{"formula": "Ca₄In₃Ga", "sg": "P4/mmm, no. 123", "xc": "r²SCAN", "energy above the ground-state hull [meV per atom]": 23, "energy of cohesion [eV/atom]": 2.85, "density of states at the Fermi energy [per eV per atom]": 0.41, "Sommerfeld parameter γ from the bare DOS at E_F [mJ/(mol K²)]": 7.76, "volumetric mass density [g/cm^3]": 4.37}
{"formula": "a-Si₀.₄₁B₀.₂₉Ca₀.₁₆Y₀.₁₄O₁.₆₂₅", "xc": "r2SCAN+rVV10", "remark": "a learned potential made the glass", "vibrational contribution to the entropy at room temperature [k_B per atom]": 1.89, "ZPVE [meV per atom]": 99.4}
{"formula": "L10 FePd", "xc": "r²SCAN", "constant-volume heat capacity at 50 K [J/(mol K)]": 13.2, "constant-volume heat capacity at 100 K [J/(mol K)]": 32.0, "constant-volume heat capacity at 200 K [J/(mol K)]": 44.2, "constant-volume heat capacity at 298 K [J/(mol K)]": 47.2, "constant-volume heat capacity at 600 K [J/(mol K)]": 49.2, "constant-volume heat capacity at 1000 K [J/(mol K)]": 49.6}
{"formula": "Sc₄Ta₂Al₃C₃", "sg": "C2/c, no. 15", "xc": "r²SCAN", "energy above the ground-state hull [meV per atom]": 60, "energy of cohesion [eV/atom]": 6.10, "density of states at the Fermi energy [per eV per atom]": 0.46, "Sommerfeld parameter γ from the bare DOS at E_F [mJ/(mol K²)]": 13.0, "volumetric mass density [g/cm^3]": 5.62, "ΔE_f with SOC [eV/atom]": -0.631}
{"formula": "Ta₅Fe (101)", "sg": "P4/mmm, no. 123", "case": "slab thickness = 12.1 Å", "xc": "PBEsol+DMFT", "γ [mJ/(mol K²)]": 17.574}
{"formula": "Ni₅PdSbTe₂", "sg": "I4mm, no. 107", "xc": "r²SCAN", "energy above the ground-state hull [meV per atom]": 32, "energy of cohesion [eV/atom]": 4.00, "density of states at the Fermi energy [per eV per atom]": 0.50, "Sommerfeld parameter γ from the bare DOS at E_F [mJ/(mol K²)]": 10.53, "volumetric mass density [g/cm^3]": 8.87, "ΔE_f with SOC [eV/atom]": -0.169}
{"formula": "CaRhAsF", "sg": "P4/nmm", "case": "(100) surface, 10.0 Å film", "xc": "PBEsol+DMFT", "γ [mJ/(mol K²)]": 3.480}
{"formula": "Y₂NiTiO₆", "sg": "P2₁/c, no. 14", "xc": "r2SCAN+U", "constant-volume heat capacity at 50 K [J/(mol K)]": 23, "constant-volume heat capacity at 100 K [J/(mol K)]": 73, "constant-volume heat capacity at 200 K [J/(mol K)]": 154, "constant-volume heat capacity at 298 K [J/(mol K)]": 194, "constant-volume heat capacity at 600 K [J/(mol K)]": 233, "constant-volume heat capacity at 1000 K [J/(mol K)]": 243}